| crystal | space group | case | method | remark | result |
|---|---|---|---|---|---|
| triclinic Ba3 Hf2 S4 Se4 Sr1 | P1 | - | DFT-PBEsol | doubtful | hole conductivity effective mass (directional harmonic mean) 1.094 m_0 |
| hexagonal lithium aluminate | P6$_{3}$/mmc | at 12 GPa | GLLB-SC | - | hole conductivity effective mass (directional harmonic mean) 1.397 m_0 |
| rhombohedral B2 S4 Sr1 | R-3 | - | DFT (r2SCAN) | - | hole conductivity effective mass (directional harmonic mean) 1.938 m_0 |
| RbLiZnO2 | P3m1 | - | DFT-PBEsol | - | hole conductivity effective mass (directional harmonic mean) 1.330 m_0; isotropic shear modulus μ (Hill approximation) 42.60 GPa; Hill-averaged Young's modulus 107.1 GPa; elastic tensor component C$_{11}$ 128.7 GPa; elastic tensor component C$_{12}$ 46.26 GPa |